crystal & space group & functional & result & lab value \\
\hline
Ho$_{2}$NiSn$_{6}$ & Cmmm, No. 65 & DFT-r2SCAN & resistivity at 300 K with current parallel to a 12 μΩ-cm; b-axis resistivity at 300 K 52 μΩ-cm; c-axis resistivity at 300 K 15 μΩ-cm & - \\
Ca$_{2}$LaRh & Cmcm, No. 63 & DFT-r2SCAN & resistivity at 300 K with current parallel to a 57 μΩ-cm; b-axis resistivity at 300 K 57 μΩ-cm; c-axis resistivity at 300 K 77 μΩ-cm & - \\
iridium & P6$_{3}$/mmc, No. 194 & DFT-r2SCAN & resistivity at 300 K with current parallel to a 7.9 μΩ-cm; c-axis resistivity at 300 K 8.2 μΩ-cm & Ir (Fm-3m): resistivity = 4.71 μΩ cm (wrought metal), resistivity = 5.3 μΩ cm (293 K) \\
Sc$_{4}$Bi$_{3}$Se & Cmmm, No. 65 & DFT-r2SCAN & resistivity at 300 K with current parallel to a 35 μΩ-cm; b-axis resistivity at 300 K 31 μΩ-cm; c-axis resistivity at 300 K 32 μΩ-cm & - \\
CuAl2-type Zr$_{2}$Ni & - & DFT-r2SCAN & resistivity at 300 K with current parallel to a 78 μΩ-cm; c-axis resistivity at 300 K 120 μΩ-cm & - \\
hexagonal tungsten carbide & P$\bar{6}$m2, No. 187 & PBEsol + SOC & resistivity at 300 K with current parallel to a 13 μΩ-cm; c-axis resistivity at 300 K 13 μΩ-cm & resistivity = 19 μΩ cm, resistivity = 20 μΩ cm (hexagonal, 293 K) \\
L1₁-ordered PtCu & - & PBEsol + SOC & resistivity at 300 K with current parallel to a 3.5 μΩ-cm; c-axis resistivity at 300 K 6.7 μΩ-cm & - \\
SrHg$_{2}$In$_{2}$ & I4/mmm, No. 139 & PBEsol + SOC & resistivity at 300 K with current parallel to a 16 μΩ-cm; c-axis resistivity at 300 K 39 μΩ-cm & - \\
TaIrGa & P-62m & DFT-r2SCAN & resistivity at 300 K with current parallel to a 92 μΩ-cm; c-axis resistivity at 300 K 42 μΩ-cm & - \\
Y$_{2}$Au$_{3}$GaAl$_{4}$ & P$\bar{4}$m2, No. 115 & DFT-r2SCAN & resistivity at 300 K with current parallel to a 15 μΩ-cm; c-axis resistivity at 300 K 32 μΩ-cm & - \\
FePd$_{5}$ & Cmmm, No. 65 & DFT-PBEsol & resistivity at 300 K with current parallel to a 4.5 μΩ-cm; b-axis resistivity at 300 K 5.7 μΩ-cm; c-axis resistivity at 300 K 5.5 μΩ-cm & - \\
Sc$_{2}$InN & P6$_{3}$/mmc, No. 194 & DFT-r2SCAN & resistivity at 300 K with current parallel to a 16 μΩ-cm; c-axis resistivity at 300 K 79 μΩ-cm & - \\
CuGeAsTe & R3m, No. 160 & PBEsol + SOC & resistivity at 300 K with current parallel to a 48 μΩ-cm; c-axis resistivity at 300 K 65 μΩ-cm & - \\
Y$_{3}$Pd$_{5}$ & Cmcm, No. 63 & DFT-r2SCAN & resistivity at 300 K with current parallel to a 22 μΩ-cm; b-axis resistivity at 300 K 26 μΩ-cm; c-axis resistivity at 300 K 18 μΩ-cm & - \\
eta-TiNi$_{3}$ & P6$_{3}$/mmc, No. 194 & DFT-r2SCAN & resistivity at 300 K with current parallel to a 25 μΩ-cm; c-axis resistivity at 300 K 20 μΩ-cm & - \\
BaCuIn$_{3}$ & I4mm, No. 107 & DFT-r2SCAN & resistivity at 300 K with current parallel to a 14 μΩ-cm; c-axis resistivity at 300 K 20 μΩ-cm & - \\